Calculations on PdRuLa2C [P4/mmm] with r2SCAN yield a per-atom electron population of the occupied La(5d) states of 1.9, a centroid of the occupied La 5d PDOS (E_F = 0) of -2.19 eV, a per-atom electron population of the occupied La(4f) states of 0.2, a centroid of the occupied La 4f PDOS (E_F = 0) of -1.71 eV, a per-atom electron population of the occupied Ru(4d) states of 7.1 and a centroid of the occupied Ru 4d PDOS (E_F = 0) of -2.13 eV.
Calculations on InV3C2 [P6_3/mmc] with r2SCAN yield a fractional change in magnetic moment per fractional change in volume of 18.6 and an incompressibility K of 180 GPa.
With PBEsol, we obtain for NbTiCN [P4/mmm] (on the lattice of ZrNbCN) a minimum optical phonon frequency ω_min at the Γ point (imaginary modes negative) of 181.0 cm-1.
Calculations on SnTlYI6 [P312] (on the lattice of YTlGeI6) with r2SCAN yield a minimum optical phonon frequency ω_min at the Γ point (imaginary modes negative) of 10.38 cm-1, an average electronic part of the relative permittivity of 4.940 and a direction-averaged n(0) of 2.223.
With r2SCAN, we obtain for AuPdTa [Imm2] a mean atomic volume of 16 Å^3/atom.
Calculations on Zr on the In site in zinc-blende InP [F-43m] with r2SCAN+rVV10 with HSE06 band edges (remark: further charges may be stable) yield a (0/+) defect level below the bottom of the conduction band of 0.05 eV.
Calculations on W3KCl9 [P-31m] with r2SCAN+U yield an energy above hull (E_hull) of 140 meV per atom and a volumetric mass density of 4.48 g/cm³.
With r2SCAN, we obtain for Y2Fe3Co [R-3m] an Y-4d N(E_F) per eV per Y atom of 0.21, a Fe-3d N(E_F) per eV per Fe atom of 0.25 and a Co-3d N(E_F) per eV per Co atom of 0.12.